Simulation summary

| formula | symmetry | functional | result |
|---|---|---|---|
| monoclinic Al₂As₃In | Cc | r2SCAN+rVV10 | unit cell volume (Z = 4) 583.7 Å³ |
| orthorhombic Pb₃SSe₃Sn | Pmm2 | SOGGA11 | unit cell volume (8 atoms) 217.0 Å³ |
| Ca5Y3S8 | R-3m | DFT (r2SCAN) | unit cell volume (hexagonal axes, 48 atoms) 1061 Å³ |
| Pb2CGe | Cm | DFT (r2SCAN) | unit cell volume 396.5 Å³; number of formula units Z 4; volume per atom 24.78 Å³ |
| hexagonal F₉FeNaZn₃ | P-6c2 | PBE+U | unit cell volume 410.5 Å³; number of atoms in the cell 28 |
| La3Zn2Al9 | Immm | DFT (r2SCAN) | conventional cell volume (28 atoms) 579.6 Å³; volume per atom 20.70 Å³ |
| L12 ScPd3 | Pm-3m | RPBE | cell volume V 66.02 Å³; number of atoms in the cell 4; volume per atom 16.51 Å³ |
| rhombohedral Cd₄MgSe₅ | R3m | r2SCAN+D4 | volume of the conventional unit cell (hexagonal axes) 840.4 Å³; number of atoms in the cell 30 |